1. K2FeF5 (Pnma): r2SCAN+U and HSE06 static ε$_{r}$ 8
2. ZnInAsTe (R3m): r2SCAN+rVV10 C11 97.8 GPa, C12 38.3 GPa, C13 31.4 GPa, C33 103 GPa, C44 21.7 GPa, C14 -8.2 GPa
3. C$_{3}$H$_{8}$CuN$_{2}$O$_{4}$ (P2$_{1}$/c): r2SCAN+rVV10 average QTAIM charge of N -0.12 e, average QTAIM charge of H 0.13 e, average QTAIM charge of Cu 1.18 e, average QTAIM charge of C 0.29 e, average QTAIM charge of O -0.70 e
4. Y$_{2}$Zn$_{3}$Ga$_{2}$ (C2/m): r²SCAN (remark: metallic, and in good metals electrons carry most of the heat) B/G ratio 1.56, longitudinal sound velocity 4.84 km/s, transverse sound velocity 2.85 km/s, mean sound velocity v$_{m}$ 3.16 km/s, Debye temperature T$_{D}$ 352 K, minimum lattice thermal conductivity 0.82 W/m·K